| Compound | Symmetry | Method | Result |
|---|---|---|---|
| Pt$_2$CuSi | Pnma, No. 62 | r²SCAN | unit cell volume 227.4 Å³; number of formula units Z 4; volume per atom 14.21 Å³ |
| Ta$_5$MoC$_6$ | C2/m, No. 12 | SevenNet-0 (machine-learned potential) | unit cell volume (24 atoms) 267.3 Å³ |
| Ti$_2$VS$_2$Se$_4$ | P3m1, No. 156 | PBE+D3(BJ) | unit cell volume (Z = 1) 172.0 Å³ |
| PuWO$_6$ | R$\bar{3}$, No. 148 | r²SCAN | unit cell volume (hexagonal axes, Z = 3) 348.0 Å³ |
| Ir$_8$Ge$_3$Si | Pmm2, No. 25 | PBEsol | unit cell volume (12 atoms) 169.3 Å³ |
| Ta$_2$WZn | P4/mmm, No. 123 | HSE06 | unit cell volume 65.89 Å³; number of atoms in the cell 4; volume per atom 16.47 Å³ |
| LaZrSbO$_6$ | P312, No. 149 | HSE06 | unit cell volume 130.0 Å³; number of formula units Z 1 |
| HfZrCN | R3m | r²SCAN | unit cell volume (hexagonal axes, Z = 3) 147.4 Å³; volume per atom 12.28 Å³ |